Computed values

Formula	Space group	Functional	Volume-normalized absorption cross section of a small nanosphere in water (400–700 nm) [μm²/μm³]	Volume-normalized absorption cross section of a small nanosphere in water (700–1350 nm) [μm²/μm³]
Pd7Te	Fm-3m	DFT-r2SCAN	16	3.3
Ag2In8Ga	C2/m	DFT-r2SCAN	6.1	1.4
SrCu$_5$In$_2$	Immm	DFT-r2SCAN	25	2.8
BaPd$_2$Sb$_2$	I4/mmm	r²SCAN+rVV10	26	9.8